formula & symmetry & system & method & remark & result & experiment \\
\hline
K4CuGe2O7 & P-1 & - & r2SCAN shifted to the HSE06 gap & - & direct optical absorption onset E_onset at 1 μm⁻¹ 3.95 eV; calculated E_onset − E_g 0.01 eV; direct optical absorption onset E_onset at 10 μm⁻¹ 5.40 eV; coefficient of direct absorption for 589 nm light 0.00 per μm; theoretical maximum power conversion efficiency of a 0.5 μm thick solar cell from direct absorption 0.0 % & - \\
KBr2F & P4/mmm & - & r2SCAN+rVV10 & - & shortest Br–Br distance 2.35 Å; minimum bromine–fluorine bond distance d_min 2.48 Å; minimum potassium–fluorine bond distance d_min 2.69 Å & - \\
Si & - & Na interstitial & HSE06 & - & (0/+) charge transition level above the VBM 1.12 eV; (0/+) charge transition level below the CBM 0.03 eV & Si (Fd-3m): defect level below the conduction band = 0.032 eV (for Na, donor, interstitial, implanted, annealed 720 C) \\
lanthanum tantalum oxide (LaTaO₄) & I4₁/amd & - & rMGGAC & - & calculated lowest direct band-gap energy E_dir 5.368 eV & - \\
BSF & P2₁/m & - & evGW+BSE & - & E_b^exc of the direct-exciton ground state 1.473 eV; index of refraction at 589 nm (excitons included) 1.792 & - \\
intermetallic BaIn₂Bi & Cmcm & - & r2SCAN+rVV10 & - & imaginary dielectric function ε_2 (interband only) at 0.5 eV 24; imaginary dielectric function ε_2 (interband only) at 0.75 eV 22; imaginary dielectric function ε_2 (interband only) at 1 eV 26; imaginary dielectric function ε_2 (interband only) at 1.25 eV 16; imaginary dielectric function ε_2 (interband only) at 1.5 eV 13; imaginary dielectric function ε_2 (interband only) at 2 eV 15 & - \\
thallium scandium selenide (TlScSe₂) & R3̄m & (0001) facet & r2SCAN+rVV10 & - & surface IP 3.97 eV & - \\
amorphous SiO₂ & - & Co-for-Si substitution & HSE06 & this method missed its lab check; a learned potential made the glass; HSE06 spreads holes too much in silica & trap level σ over sites (vertical transition +1 → 0, energies from E_v) 0.34 eV; trap level σ over sites (vertical transition 0 → -1, energies from E_v) 0.12 eV; trap level σ over sites (vertical transition -1 → 0, energies from E_v) 0.11 eV; trap level σ over sites (vertical transition -1 → -2, energies from E_v) 0.12 eV; trap level σ over sites (vertical transition -2 → -1, energies from E_v) 0.21 eV & - \\
MgHg3Te4 & R3m & (11-20) surface, 11.5 Å film & HSEsol & doubtful: it includes the strain energy of another functional's geometry & surface energy γ 0.24 J m⁻² & - \\
intermetallic SrCaAgZn & Amm2 & - & r2SCAN & - & minimum silver–zinc bond distance d_min 2.71 Å; minimum calcium–silver bond distance d_min 3.17 Å; minimum strontium–silver bond distance d_min 3.32 Å & - \\
Mg2TiRh2 & Cmmm & - & r2SCAN & elastically unstable & elastic tensor component C44 -79.5 GPa; elastic tensor component C55 51.5 GPa; elastic tensor component C66 48.1 GPa & - \\
intermetallic Y₄Au₂In₅ & P2/m & - & r2SCAN & metallic, and in good metals electrons carry most of the heat & B/G 1.97; longitudinal wave speed c_L 3.77 km s⁻¹; sound velocity v_T (shear mode) 2.08 km s⁻¹; mean sound velocity v_m 2.31 km s⁻¹; Debye temperature 236 K; minimum lattice thermal conductivity 0.52 W/m-K & - \\
HgCd₅Se₂Te₄ & P3m1 & - & TM & - & formation enthalpy -0.34 eV atom⁻¹ & - \\
titanium tungsten nickel silicide (TiWNiSi₃) & Amm2 & - & LDA & doubtful: it includes the strain energy of another functional's geometry & formation enthalpy -0.40 eV atom⁻¹ & - \\
ZnIn₂TeSe₃ & P1 & Zn vacancy, growth conditions giving the lowest defect formation energy & r2SCAN+rVV10 with HSE06 band edges & - & E_form (E_F at midgap) 1.33 eV & - \\
alpha-Tb₂S₃ & - & interstitial S, growth conditions giving the lowest defect formation energy & r2SCAN with HSE06 band edges & further charges may be stable & E_form at the VBM (q = +2) 0.25 eV; E_form at the VBM (q = +1) 1.01 eV; E_form at the VBM (q = 0) 1.62 eV & - \\
potassium copper oxide (K₃Cu₂O₄) & Cmcm & - & r2SCAN & - & energy above hull (E_hull) 0.0 meV per atom; cohesive energy 3.63 eV atom⁻¹; D_calc 3.46 g/cm^3 & - \\
Ga₂Si₂O₇ & P2₁/c & - & r2SCAN & - & V/N 10.9 Å³ per atom & - \\
intermetallic Pd₂Au₃ & Cmcm & - & r2SCAN & - & formation enthalpy -0.10 eV atom⁻¹ & - \\
barium copper antimonide (Ba₃Cu₂Sb₄) & C2/m & - & r2SCAN+rVV10 & - & CIE 1976 lightness 66; CIELAB a* (+ red, − green) -2; colour coordinate b* -1; chroma (C*_ab) 2 & - \\
Mg2In2Bi & P-1 & - & r2SCAN+rVV10 & - & Fermi-level DOS including spin-orbit effects 0.41 per eV per atom & - \\
CuGaCOCl₄ & P1̄ & - & r2SCAN+rVV10 & - & shear modulus 4.6 GPa; Young's modulus (Y) 12.3 GPa; Poisson's ratio σ 0.34; D_calc 2.77 g/cm^3; bulk modulus 11.7 GPa; elastic anisotropy index Aᵁ 12 & - \\
intermetallic Hf₄Zn₂In₅ & P2/m & - & r2SCAN & - & elastic tensor component C44 73.3 GPa; elastic tensor component C55 51.8 GPa; elastic tensor component C66 76.8 GPa; elastic tensor component C15 -1.0 GPa; elastic tensor component C25 6.6 GPa; elastic tensor component C35 -0.8 GPa & - \\
intermetallic La₄RuCd & F4̄3m & - & r2SCAN & - & Drude plasma energy ħΩ_p 1.45 eV; root-mean-square Fermi velocity 1.52 ×10⁵ m/s; resistivity–mean free path product (ρλ) 38.5 ×10⁻¹⁶ Ω m² & - \\